| Compound | Symmetry | Theory | Width of the energy range where the principal components of Re ε differ in sign [eV] | Average interband contribution to Im(ε) in the 800–2500 nm range |
|---|---|---|---|---|
| AuIn₂ | C2/m | DFT (r2SCAN) | 0.00 | 43 |